formula & symmetry & method & result \\
\hline
AgAuSn$_4$ & No. 119 & r2SCAN & volume of the conventional unit cell 290.8 Å³; number of atoms in the cell 12 \\
SiGe & No. 8 & PET-OMAD-S (machine-learned potential) & cell volume 424.5 Å³; number of formula units Z 10; volume per atom 21.22 Å³ \\
LiBAs & No. 164 & r2SCAN & conventional cell volume 83.40 Å³; number of formula units Z 2 \\
La$_2$Cu$_2$I & No. 187 & MACE-MPA-0 (machine-learned potential) & unit cell volume (5 atoms) 141.1 Å³; volume per atom 28.23 Å³ \\
stannite-type Cu$_2$CdSnSe$_4$ & - & SevenNet-l3i5 (machine-learned potential) & unit cell volume 406.0 Å³; number of atoms in the cell 16; volume per atom 25.38 Å³ \\
NaBiS$_2$ & No. 129 & r²SCAN+rVV10 & volume of the conventional unit cell 191.0 Å³; number of formula units Z 2 \\
ScFBrI & No. 160 & SevenNet-l3i5+D3(BJ) (machine-learned potential) & unit-cell volume (hexagonal axes, 12 atoms) 274.2 Å³ \\
ErTb$_2$FeP$_2$ & No. 62 & PBE & unit-cell volume (Z = 4) 483.4 Å³ \\